DFT results

Calculations on CoNiGe2Si2 (R-3m, no. 166) with HSE06 yield a unit-cell volume (hexagonal axes, Z = 3) of 245.2 Å³.
With r2SCAN+rVV10, we obtain for TaOI2Cl (C2/m) a unit cell volume of 563.0 Å³ and a number of formula units Z of 4.
With r2SCAN, we obtain for Ce15BiO32 (Im-3m) a cell volume V of 1287 Å³, a number of atoms in the cell of 96 and a volume per atom of 13.41 Å³.
With r2SCAN, we obtain for Ca2Au7Ga (P-4m2, no. 115) a conventional cell volume (10 atoms) of 209.6 Å³.
Calculations on IrNi5 (Cm) with PBEsol yield a volume of the conventional unit cell (Z = 2) of 133.9 Å³.
With rigid-ion Morse (force field), we obtain for SiGeO4 (P6_3mc, no. 186) a volume of the unit cell of 226.3 Å³ and a number of formula units Z of 2.
Calculations on Cu6Zn3As4S12 (P1, no. 1) with r2SCAN yield a unit cell volume of 477.8 Å³ and a number of atoms in the cell of 25.
Calculations on omega-phase Nb with PET-OMat-S (machine-learned potential) yield a unit cell volume of 56.13 Å³ and a number of atoms in the cell of 3.
With r2SCAN+rVV10, we obtain for NbAs (I4_1md, no. 109) a cell volume V of 139.6 Å³, a number of formula units Z of 4 and a volume per atom of 17.45 Å³.
With PET-OMat-S (machine-learned potential), we obtain for Hg4Zn4S7Se (P3m1, no. 156) a conventional cell volume of 382.5 Å³ and a number of atoms in the cell of 16.
With r2SCAN, we obtain for Ag3Al4 (Amm2, no. 38) a cell volume of 234.9 Å³, a number of formula units Z of 2 and a volume per atom of 16.78 Å³.
With OFR2, we obtain for Co4In3Sn2Sb (P3m1, no. 156) a volume of the unit cell (10 atoms) of 181.0 Å³.